monoclinic Ti7Al4Bi2 (P21/m) | r2SCAN (remark: the magnetic order is undecided) | total magnetic moment per formula unit 0.00 μB
orthorhombic Y2ZrN2S2 (Pnma) | r2SCAN+rVV10 | total magnetic moment per formula unit 0.00 μB
Fe2MnGe (Fm-3m) | revTPSS | total magnetic moment per formula unit 0.00 μB
hexagonal GdAl2 (P6/mmm) | r2SCAN+SOC (remark: other calculations of this phase find no net moment) | total magnetic moment per formula unit 7.28 μB
hexagonal LuAuAl (P-6m2) | r2SCAN | total magnetic moment per formula unit 0.00 μB
Ba2Bi (I4/mmm) | r2SCAN+rVV10 | total magnetic moment per formula unit 0.00 μB
rhombohedral KBaBi2CrTc3O12 (R3) | r2SCAN | total magnetic moment per formula unit 0.00 μB
cubic HfTaRu2 (Fm-3m) | r2SCAN (remark: the magnetic order is undecided) | total magnetic moment per formula unit 0.31 μB
triclinic Sr4Ru4O11 (P1) | r2SCAN | total magnetic moment per formula unit 8.00 μB
monoclinic Pd8AuGe2 (C2/m) | r2SCAN | total magnetic moment per formula unit 0.00 μB
tetragonal MnCu2Sn (I4/mmm) | PBEsol (remark: not the ground state) | total magnetic moment per formula unit 0.00 μB
triclinic In(SeO4)(OH) (P-1) | HSE06+D3 | total magnetic moment per formula unit 0.00 μB